When CuInSn in P4mm is calculated with PET-OMAD-S (machine-learned potential), the volume is 20.4 Å³ per atom.
When AcCd2BiO6 in R3 is calculated with HSE06 hybrid DFT, the volume is 15.2 Å³ per atom.
When Al₅B₂P₂As₅ in R3m is calculated with DFT (PBEsol), the volume is 19.5 Å³ per atom.
We ran r2SCAN meta-GGA on RuRh₂Pt in C2/m and found that its volume is 14.0 Å³ per atom.
We ran r2SCAN+rVV10 on ZrNiAl2 in Cmcm and found that its volume is 15.5 Å³ per atom.
We ran r2SCAN+rVV10 on PuI4 in P-1 and found that its volume is 41.4 Å³ per atom.
We ran r2SCAN meta-GGA on RbMo3Se3 in P63/m and found that its volume is 24.7 Å³ per atom.
When K2CaCeTe4 in P2/m is calculated with r2SCAN+rVV10, the volume is 36.2 Å³ per atom.